{"formula": "Mg2PtSn2", "sg": "#12", "xc": "r2SCAN", "unscreened free-electron (Drude) plasma energy [eV]": 4.52, "minimum unscreened ħω_p over polarizations [eV]": 3.51, "lowest plasmon energy ħω_pl [eV]": 14.07, "solar absorptance α_s (opaque) [%]": 41, "visible light transmittance of a 10 nm film [%]": 23, "spectral width of the hyperbolic regime [eV]": 0.00}